Calculated properties

Sc₂HfPd in P4/mmm was studied in MS0, where its volume of the unit cell (4 atoms) equals 81.62 Å³ and its volume per atom equals 20.40 Å³.

InAlS₂ in I4/mcm was studied in r2SCAN, where its volume of the unit cell equals 365.1 Å³ and its number of formula units Z equals 4.

Ti₂Cu₄Ni₂B in I4/mmm was studied in PBEsol, where its volume of the unit cell equals 211.1 Å³ and its number of formula units Z equals 2.

Mg₄PdTl in I422 was studied in r2SCAN, where its volume of the unit cell equals 253.4 Å³ and its number of formula units Z equals 2.